Computed values

PBEsol run on PtNiGeSi in Pmc21 finished: unit-cell volume = 112.2 Å³, number of formula units Z = 2